PdInAu2Sn2 (R3m) was studied in DFT (PBEsol), where its lowest optical phonon at the zone centre (negative if imaginary) equals 18.79 cm⁻¹. Ca4PtZn3 (No. 25) was studied in PBEsol + SOC, where its phonon energy below which half of the resistivity at 77 K lies equals 9.5 meV. YPd (Cmcm) was studied in r2SCAN meta-GGA, where its density of states within about 0.2 eV of the Fermi level equals 0.667 states/eV per atom and its mean Fermi velocity equals 5.046 10⁵ m/s. MgBeSn2As4 (No. 82) was studied in HSE06 + SOC, where its undoped conductivity over relaxation time (a, 600 K) equals 4.3e-05 ×10¹⁸ per Ω m s, its undoped conductivity over relaxation time (a, 900 K) equals 0.0044 ×10¹⁸ per Ω m s, its undoped conductivity over relaxation time (c, 600 K) equals 2.7e-05 ×10¹⁸ per Ω m s and its undoped conductivity over relaxation time (c, 900 K) equals 0.0026 ×10¹⁸ per Ω m s. Within r2SCAN+rVV10, the neutral V(Ag) defect in Na4Ag2MnCl8 (No. 129) is found to have a change of the net moment by a vacancy of 0.00 μB. silver tricyanomethanide (No. 46) was studied in HSE06+D3, where its lowest optical phonon at the zone centre (negative if imaginary) equals 37.46 cm⁻¹. Au5Sn2 (P4/mmm) was studied in DFT (PBEsol), where its lowest optical phonon at the zone centre (negative if imaginary) equals 39.05 cm⁻¹, its resistivity from phonons at 300 K (in the basal plane) equals 21.30 μΩ cm, its resistivity from phonons at 300 K (along c) equals 34.47 μΩ cm, its electron-phonon coupling constant λ equals 0.712 and its electrons' mean free path at 300 K equals 5.821 nm. Within r2SCAN meta-GGA, BaCuZnGe2 (No. 119) is found to have an absorption of a small sphere in water (400 to 700 nm) of 13 μm²/μm³ and an absorption of a small sphere in water (700 to 1350 nm) of 8.3 μm²/μm³. Within r2SCAN+rVV10, BaBiS3 (No. 19) is found to have an energy of formation of -1.27 eV per atom. Sr3Cu4Zn7 (No. 12) was studied in r2SCAN meta-GGA, where its interband ε2 (0.5 eV) equals 72, its interband ε2 (0.75 eV) equals 34, its interband ε2 (1 eV) equals 28, its interband ε2 (1.25 eV) equals 21, its interband ε2 (1.5 eV) equals 15 and its interband ε2 (2 eV) equals 11. Sr2Pt3AuZn4 (No. 115) was studied in r2SCAN meta-GGA, where its resistivity times mean free path along worst axis equals 32.8 ×10⁻¹⁶ Ω m². Within r2SCAN meta-GGA, MnNbPdSe4 (No. 8) is found to have an elastic constant (C11) of 101 GPa, an elastic constant (C12) of 44.9 GPa, an elastic constant (C13) of 19.7 GPa, an elastic constant (C22) of 132 GPa, an elastic constant (C23) of 27.1 GPa and an elastic constant (C33) of 54.2 GPa. Zn5STe4 (No. 160) was studied in DFT (PBEsol), where its lowest optical phonon at the zone centre (negative if imaginary) equals 30.60 cm⁻¹. Ti4ZnGa5 (No. 83) was studied in r2SCAN meta-GGA, where its volume equals 15.4 Å³ per atom. Within r2SCAN+U, LiLa2Fe2Po2O12 (No. 143) is found to have an energy above hull of 78 meV/atom, a density of 6.37 g/cm³ and a formation energy with spin-orbit coupling of -1.902 eV/atom. Sc2Mo4In3C3 (No. 15) was studied in r2SCAN meta-GGA, where its theoretical band gap equals 0.00 eV.